tetragonal SrRu4Ge6 [I-42m, tetragonal] was studied in r²SCAN, where its solar absorptance αs (opaque) equals 53 %, its light transmittance τv of a 10 nm layer equals 26 %, its bandwidth of hyperbolic dispersion equals 0.00 eV and its mean imaginary dielectric constant ε₂ due to interband transitions at wavelengths of 800 to 2500 nm equals 22. Within r²SCAN, monoclinic NaAuP [C2/m, monoclinic] is found to have a solar absorptance αs (opaque) of 64 %, a light transmittance τv of a 10 nm layer of 42 %, a bandwidth of hyperbolic dispersion of 0.00 eV and a mean imaginary dielectric constant ε₂ due to interband transitions at wavelengths of 800 to 2500 nm of 7.4. YRh4O8 [R-3m] was studied in r²SCAN, where its solar absorptance αs (opaque) equals 78 %, its light transmittance τv of a 10 nm layer equals 76 %, its bandwidth of hyperbolic dispersion equals 0.00 eV and its mean imaginary dielectric constant ε₂ due to interband transitions at wavelengths of 800 to 2500 nm equals 2.2.